WRh3 (space group Pm-3m, no. 221) | mBEEF | volume of the unit cell (Z = 1) 55.24 Å³
Zn3Se2Te (space group P3m1, no. 156) | PBEsol+U+D4 | volume of the unit cell (Z = 1) 143.0 Å³ | volume per atom 23.83 Å³
CsZnBi (space group P4/nmm, no. 129) | r2SCAN | volume of the conventional unit cell 216.1 Å³ | number of atoms in the cell 6
Nb3Cr (space group Fm-3m, no. 225) | r2SCAN | volume of the unit cell 260.8 Å³ | number of formula units Z 4 | volume per atom 16.30 Å³
BiSbSTe2 (space group Cm, no. 8) | LDA | volume of the unit cell (Z = 2) 293.4 Å³
BaSrFe2O6 (space group P4/mmm, no. 123) | PET-OMat-S (machine-learned potential) | volume of the conventional unit cell 124.7 Å³ | number of atoms in the cell 10 | volume per atom 12.47 Å³
SnO2 (space group P6222) | PBE | cell volume 209.3 Å³ | number of atoms in the cell 9
BeCd2S2Se (space group P3m1, no. 156) | PET-OMat-S (machine-learned potential) | cell volume V (6 atoms) 138.8 Å³